Bi2S3 (P63mc, hexagonal) was studied in r²SCAN+rVV10, where its barrier height for layer gliding equals 1.90 meV Å⁻² and its interlayer slip barrier (harder-to-shear interface if there are two) equals 1.90 meV Å⁻².
KLiThSe3 (Cmcm, orthorhombic) was studied in r²SCAN+rVV10, where its V/N equals 28 Å³ per atom.
Within r²SCAN+rVV10, KLiMgBr4 (P21/m) is found to have a potassium electric field gradient (Vzz) of -1.01 ×10²¹ V/m², an electric field gradient asymmetry η at the potassium nucleus of 0.17, a magnitude of the K quadrupole coupling constant of 1.48 MHz, a highest NQR transition frequency for K of 0.743 MHz, a lithium electric field gradient (Vzz) of -0.06 ×10²¹ V/m² and an electric field gradient asymmetry η at the lithium nucleus of 0.25.
Within r2SCAN meta-GGA, NdNiGe3 (Cmmm, orthorhombic) is found to have a wavelength of the reflectance dip of 400 nm and a reflectance at the dip of 46 %.
Li2ZnGeO4 (Pc, monoclinic) was studied in r²SCAN shifted to the HSE06 gap, where its refractive index along c* at a wavelength of 589 nm equals 1.73, its refractive index nb at 589 nm equals 1.74 and its refractive index na at 589 nm equals 1.75.
Within r²SCAN+rVV10, CuMoTeO6 (P-421m, tetragonal) is found to have an electron density-of-states effective mass of 3.8 m₀, an effective density of states at the conduction band edge at 300 K of 1.9e+20 per cm³, a splitting between the lowest CB and the next like-spin CB of 0.00 eV, a ΔE from CBM to opposite-spin CBM of 2.08 eV, a hole effective mass mp* of 3.3 m₀ and a hole DOS effective mass of 5.5 m₀.
Within r²SCAN+rVV10, CsYbS2 (R-3m, rhombohedral) is found to have a V/N of 28 Å³ per atom.
Within r2SCAN meta-GGA, a neutral lanthanum vacancy in LaZn3As3 (Pnma, orthorhombic) (La-rich) is found to have an unrelaxed formation energy E_f of 5.30 eV.
Within PET-MAD-S 1.6 (machine-learned potential), Zr3Ta3Ir2 (Pmm2) is found to have a bulk elastic modulus of 151 GPa.
Cd2MnI6 (P-31m) was studied in r²SCAN+U+rVV10, where its valence-band separation Ev1 − Ev2 within the VBM spin channel equals 0.00 eV.
Within HSE06 hybrid DFT, RbMn2Br6 (C2/m) is found to have a largest magnitude of the magnetisation integrated over one Mn-centred atomic sphere of 4.26 μB.
magnetite (Fe3O4) (Fd-3m) was studied in r2SCAN meta-GGA, where its theoretical density equals 5.28 g/cm^3, its energy above the convex hull of competing phases equals -31 meV atom⁻¹, its atomization energy per atom equals 5.26 eV per atom and its N(EF) equals 0.45 per eV per atom. In the lab, it shows a density of 5.1 g/cm³ (magnetite, 296 K) and a cohesive energy of 3364 kJ/mol (standard enthalpy of atomisation at 298 K).
Ge on Si's site next to In on Si's site in diamond cubic Si (Fd-3m) was studied in HSE06 hybrid DFT (remark: shallow levels aren't counted), where its lowest charge at which the defect is stable equals -1 e.
Zn2SnO4 (Cmmm, orthorhombic) (for T = 600 K) was studied in r2SCAN meta-GGA, where its lattice thermal conductivity along the a axis within a single 100 nm grain equals 4.3 W/(m·K), its κL ∥ b (within one 100 nm grain) equals 3.2 W/(m·K) and its κL along c in a single 100 nm grain equals 5.9 W/(m·K).
CdSnSe (R3m) was studied in DFT (PBEsol), where its formation enthalpy equals 0.0 eV per atom.
Within r²SCAN+rVV10 with HSE06 band edges, Ca vacancy in Ca2BiF (P21/c) (site 4e at 0.04 0.24 0.38) (remark: further charges may be stable) is found to have a number of unpaired spins in charge state -1 of 1 and a number of unpaired spins in charge state -2 of 0.00.